Compound, Space group, Method, Result, measured
Pt₃Rb₄S₅, No. 69, r2SCAN, shear modulus of elasticity 13 GPa; elastic modulus 34 GPa, -
CaKBr₃, No. 62, r2SCAN+rVV10, shear modulus of elasticity 10.4 GPa; elastic modulus 27.0 GPa; lateral contraction ratio ν 0.29; mass density 3.27 g/cm3; incompressibility K 21.1 GPa; universal anisotropy 0.65, -
MnMgTe₄, No. 14, r2SCAN+rVV10, shear modulus of elasticity 27.4 GPa; elastic modulus 68.3 GPa; lateral contraction ratio ν 0.25; mass density 5.76 g/cm3; incompressibility K 44.9 GPa; universal anisotropy 0.01, -
Cu3TeS3Cl, R3m, r2SCAN, shear modulus of elasticity 17.5 GPa; elastic modulus 47.9 GPa; lateral contraction ratio ν 0.37; mass density 4.67 g/cm3; incompressibility K 60.3 GPa; universal anisotropy 2.7, -
Sm₃SbO₇, No. 63, r2SCAN, shear modulus of elasticity 89.0 GPa; elastic modulus 226 GPa; lateral contraction ratio ν 0.27; mass density 7.36 g/cm3; incompressibility K 164 GPa; universal anisotropy 0.06, -
CsCdAsO4, P21/m, r2SCAN, shear modulus of elasticity 13 GPa; elastic modulus 35 GPa, -
SnRhSr, No. 12, r2SCAN, shear modulus of elasticity 24.9 GPa; elastic modulus 63.3 GPa; lateral contraction ratio ν 0.27; mass density 6.53 g/cm3; incompressibility K 45.2 GPa; universal anisotropy 0.90, -
Al₃BC₃, No. 185, r2SCAN, shear modulus of elasticity 66.8 GPa; elastic modulus 176 GPa; lateral contraction ratio ν 0.32; mass density 2.66 g/cm3; incompressibility K 159 GPa; universal anisotropy 2.8, "Al3BC3 (phase not stated): shear modulus 64 GPa (ceramic), Young's modulus 163 GPa (ceramic), density 2.58 g/cm³ (ceramic), bulk modulus 123 GPa (ceramic)"
Sn₃Pb₅TiRb₂Cs₁₀S₄, No. 11, r2SCAN+rVV10, shear modulus of elasticity 5 GPa; elastic modulus 13 GPa, -
PtW, No. 166, r2SCAN, shear modulus of elasticity 54 GPa; elastic modulus 154 GPa, -
Sn₃AsTeS, No. 11, r2SCAN+rVV10, shear modulus of elasticity 12.6 GPa; elastic modulus 33.4 GPa; lateral contraction ratio ν 0.32; mass density 5.34 g/cm3; incompressibility K 29.0 GPa; universal anisotropy 2.9, -
In₇Pt₃, No. 229, r2SCAN, shear modulus of elasticity 48.3 GPa; elastic modulus 125 GPa; lateral contraction ratio ν 0.30; mass density 10.7 g/cm3; incompressibility K 103 GPa; universal anisotropy 0.09, -
RhCr₂N, No. 187, r2SCAN, shear modulus of elasticity 126 GPa; elastic modulus 314 GPa; lateral contraction ratio ν 0.25; mass density 8.20 g/cm3; incompressibility K 206 GPa; universal anisotropy 0.16, -
Fe7Ge3S13, Cc, r2SCAN, shear modulus of elasticity 19 GPa; elastic modulus 49 GPa, -
As2Te2Se, P21/c, r2SCAN+rVV10, shear modulus of elasticity 14 GPa; elastic modulus 34 GPa, -
Os₂TmSi₂, No. 139, r2SCAN, shear modulus of elasticity 88.6 GPa; elastic modulus 229 GPa; lateral contraction ratio ν 0.29; mass density 12.3 g/cm3; incompressibility K 186 GPa; universal anisotropy 0.16, -
15R-ZnS, -, r2SCAN+rVV10, shear modulus of elasticity 35 GPa; elastic modulus 92 GPa, "ZnS (F-43m): Young's modulus 74.5 GPa (Cleartran); ZnS (cubic, F-43m): shear modulus 31.5 GPa"
Ca2ZnRuO6, C2/m, r2SCAN, shear modulus of elasticity 44.9 GPa; elastic modulus 123 GPa; lateral contraction ratio ν 0.37; mass density 4.95 g/cm3; incompressibility K 151 GPa; universal anisotropy 1.1, -
Sr2Pt2Zn, Immm, r2SCAN, shear modulus of elasticity 32.0 GPa; elastic modulus 83.8 GPa; lateral contraction ratio ν 0.31; mass density 8.95 g/cm3; incompressibility K 71.4 GPa; universal anisotropy 0.27, -
La2AuGa10, I4/mmm, r2SCAN, shear modulus of elasticity 34.8 GPa; elastic modulus 91.1 GPa; lateral contraction ratio ν 0.31; mass density 7.49 g/cm3; incompressibility K 78.8 GPa; universal anisotropy 1.5, -
Sn₂Au₂Ca₃, No. 12, r2SCAN, shear modulus of elasticity 24.8 GPa; elastic modulus 63.8 GPa; lateral contraction ratio ν 0.29; mass density 6.60 g/cm3; incompressibility K 48.1 GPa; universal anisotropy 0.33, -
PdMgCuO₄, No. 74, r2SCAN, shear modulus of elasticity 48.8 GPa; elastic modulus 133 GPa; lateral contraction ratio ν 0.36; mass density 5.55 g/cm3; incompressibility K 156 GPa; universal anisotropy 1.1, -
CuScSeS, P3m1, r2SCAN, shear modulus of elasticity 33 GPa; elastic modulus 88 GPa, -
Mo₃B, No. 63, r2SCAN, shear modulus of elasticity 118 GPa; elastic modulus 312 GPa, -